Crystal; Space group; Theory; Result
Cr3O8; Pnnm; r2SCAN+U; "volume of the unit cell 305.8 Å³; number of atoms in the cell 22; volume per atom 13.90 Å³"
AuLa4Te3; Pm-3m; r²SCAN; "volume of the unit cell 267.4 Å³; number of atoms in the cell 8"